Computed values

Formula  Space group  Functional  Bulk over shear modulus  Longitudinal sound speed [km/s]  Transverse sound speed [km/s]  Mean sound speed [km/s]  Debye temperature [K]  Minimum lattice thermal conductivity [W/(m K)]
ZnMn3Cr8S16  R3m  DFT (r2SCAN)  2.28  6.14  3.23  3.61  408  1.0
V(PO4)F  P-1  r2SCAN+U  1.53  6.28  3.72  4.12  537  1.5
CaBi2MnO6  R3  r2SCAN+U  4.67  4.12  1.68  1.91  239  0.74
Cu2FeF9  P-3m1  r2SCAN+U  2.06  7.20  3.91  4.36  548  1.5